We ran DFT (PBE) on AgCd (Pm-3m) (at 6 GPa) and found that its density of states within about 0.2 eV of the Fermi energy is 0.239 states/eV per atom, its average Fermi velocity is 14.84 10⁵ m/s, its direction-averaged Drude plasma frequency is 9.440 eV and its ⟨ρλ⟩ (orientational average) is 8.637 10⁻¹⁶ Ω m².

When ordered W0.5Mo0.5O3 (P4cc) (-0.75% uniaxial deformation along [001]) is calculated with DFT (PBEsol), the theoretical Eg is 0.72 eV.

When Ca2BiF7 (Fmm2) is calculated with HSE06 hybrid DFT, the average volume per atom is 13.7 Å3/atom.

We ran r2SCAN meta-GGA on ScMnCo4 (F-43m) and found that its density is 7.15 g/cc, its atomization energy per atom is 4.60 eV per atom and its electronic density of states at the Fermi level N(EF) is 1.045 per eV per atom.